First-principles data

Crystal; Space group; Theory; Mean Cu–neighbor distance (4 nearest neighbors) [Å]
CuAgHgGeSe3Te; P1, triclinic; r2SCAN; 2.442